PBEsol with the coupling to phonons run on PtGa (#62) finished: Sommerfeld coefficient = 2.19 mJ/(mol K²)
PBEsol with the coupling to phonons run on PdAl2 (#225) finished: Sommerfeld coefficient = 3.77 mJ/(mol K²)
PBEsol with the coupling to phonons run on La2ThIn (#123) finished: Sommerfeld coefficient = 33.57 mJ/(mol K²)
PBEsol with the coupling to phonons run on PdH (#160) finished: Sommerfeld coefficient = 3.06 mJ/(mol K²)
PBEsol with the coupling to phonons run on Rh3PtP2 (#115) finished: Sommerfeld coefficient = 3.46 mJ/(mol K²)
PBEsol with the coupling to phonons run on AuCu3-type YSn3 (Pm-3m) finished: Sommerfeld coefficient = 10.38 mJ/(mol K²)
PBEsol with the coupling to phonons run on LaSn2 (#65) finished: Sommerfeld coefficient = 5.92 mJ/(mol K²)
PBEsol with the coupling to phonons run on MgHg2 (#139) finished: Sommerfeld coefficient = 2.75 mJ/(mol K²)
PBEsol with the coupling to phonons run on HfTiAl (#194) finished: Sommerfeld coefficient = 8.89 mJ/(mol K²)
PBEsol with the coupling to phonons run on Sc3TcAl3Ge2 (P-62m) finished: Sommerfeld coefficient = 11.98 mJ/(mol K²)
PBEsol with the coupling to phonons run on CdPo (#225) finished: Sommerfeld coefficient = 6.35 mJ/(mol K²)
PBEsol with the coupling to phonons run on rock-salt LaO finished: Sommerfeld coefficient = 3.87 mJ/(mol K²)